Formula; Symmetry; Case; Theory; Result; experiment
PbCd2SiAs4; I-4; -; HSE06; calculated electronic band gap 0.4 eV; -
SnGa4Zn2; C2/m; -; r2SCAN; "Fermi-level DOS projected onto Zn 3d orbitals (per eV per Zn atom) 0.010; Fermi-level DOS projected onto Ga 4s orbitals (per eV per Ga atom) 0.079; Fermi-level DOS projected onto Ga 4p orbitals (per eV per Ga atom) 0.27; Fermi-level DOS projected onto Sn 5s orbitals (per eV per Sn atom) 0.060; Fermi-level DOS projected onto Sn 5p orbitals (per eV per Sn atom) 0.31"; -
Nb4C3As; P6_3/mmc; -; r2SCAN; "volume-specific absorption cross-section σ_abs/V of a small sphere in H₂O (400–700 nm) 13 μm²/μm³; volume-specific absorption cross-section σ_abs/V of a small sphere in H₂O (700–1350 nm) 3.2 μm²/μm³"; -
ICl; P21/c; on the r2SCAN+rVV10 structure; RPA; formation enthalpy -0.2 eV per atom; formation enthalpy -35 kJ/mol (monoclinic)